bilayer LaOBr was studied in r2SCAN+rVV10, where its separation energy per unit area equals 0.401 J m-2, its shear-mode force constant per unit area equals 58.9 GPa/nm and its van der Waals gap (nucleus to nucleus) equals 2.13 Å.
trigonal SnNi2Se3 [P-3m1] was studied in DFT-r2SCAN, where its V/N equals 19.1 A^3/atom.
Within r2SCAN+rVV10, RbPbI3 [Pnma] is found to have a calculated smallest same-k valence-to-conduction gap with SOC of 2.13 eV.
Within r2SCAN with HSE06 band edges, Mg on Ho's site in Ho2Si4CN6 [P21/c] (site 4e at 0.17 0.07 0.91) (remark: further charges may be stable; 4f levels left out) is found to have an acceptor ionization energy (0/−1) of 0.81 eV and a (0/−1) CTL below the CBM of 3.62 eV.
orthorhombic PdPtGe2 [Pmc2_1] was studied in DFT-r2SCAN, where its spectral reflectance R(λ) at 450 nm equals 53 %, its spectral reflectance R(λ) at 550 nm equals 54 %, its spectral reflectance R(λ) at 633 nm equals 52 % and its spectral reflectance R(λ) at 650 nm equals 52 %.
orthorhombic BaZn3Al2 [Cmcm] was studied in DFT-r2SCAN, where its E_form equals -0.25 eV atom⁻¹.
Within r2SCAN+rVV10, monoclinic C11H15CrN2O10 [C2/c] is found to have an energy above the convex hull of 149 meV/atom, an atomization energy per atom of 4.86 eV atom⁻¹ and a density ρ of 1.84 g/cm3.
monoclinic Cs2ReI4Br2 [C2/m] was studied in r2SCAN+rVV10, where its m_e* (DOS) equals 6.7 mₑ, its effective density of states at the conduction band edge at 300 K equals 4.3e+20 per cm³, its separation between the lowest conduction band and the next one of the same spin equals 0.01 eV, its m_h equals 1.2 mₑ, its DOS effective mass m*_DOS (holes) equals 2.2 mₑ and its N_v at 300 K equals 8e+19 per cm³.
Within r2SCAN shifted to the HSE06 gap with spin–orbit coupling, cubic Cs4PbU3O12 [Im-3m] is found to have a long-wavelength refractive index of 2.11, a high-frequency dielectric constant ε_∞ of 4.44, an index of refraction n for 589 nm light of 2.18, a reciprocal dispersive power of 19, a photon energy hν at the 1 per micron onset of direct absorption of 3.43 eV and a calculated onset energy in excess of the band gap E_g of 0.18 eV.
ZnWN2 [P63/mmc] was studied in DFT-r2SCAN, where its vibrational contribution to the free energy at 50 K equals 69 meV/atom, its vibrational contribution to the free energy at 100 K equals 67 meV/atom, its vibrational contribution to the free energy at 200 K equals 58 meV/atom, its vibrational contribution to the free energy at 298 K equals 42 meV/atom, its vibrational contribution to the free energy at 600 K equals -43 meV/atom and its vibrational contribution to the free energy at 1000 K equals -210 meV/atom.
monoclinic La4P2SeBr [P2/m] was studied in r2SCAN+rVV10, where its E_form equals -1.99 eV atom⁻¹.
Within r2SCAN with spin–orbit coupling, monoclinic ZnBeSe2 [Cm] is found to have a spin-orbit split-off energy of 0.39 eV, a valence-band spin-splitting energy of 0.00 meV, a valence-band spin-splitting coefficient α of 0.22 eV Å and a conduction-band spin splitting of 0.00 meV.
monoclinic Y5Mo2O12 [C2] was studied in GW (G₀W₀@r2SCAN), where its absolute energy difference between the majority- and minority-spin VBMs equals 1.27 eV, its energy separation between the spin-up and spin-down conduction band minima equals 0.15 eV, its quasi-particle pole strength at the valence band top equals 0.74 and its QP renormalization factor Z_CBM equals 0.75.
Within DFT-r2SCAN, the (01-12) surface of delafossite CuScO2 [R-3m] is found to have a surface energy per unit area of 0.86 J m-2.
Within DFT-r2SCAN, cubic NdCu6O8Cl [Fm-3m] is found to have a V/N of 12.5 A^3/atom.
triclinic C7H8BrNO [P-1] was studied in r2SCAN+rVV10, where its mean Bader charge on carbon atoms equals 0.24 e, its mean Bader charge on hydrogen atoms equals 0.12 e, its mean Bader charge on oxygen atoms equals -1.23 e, its mean Bader charge on nitrogen atoms equals -1.35 e and its mean Bader charge on bromine atoms equals -0.09 e.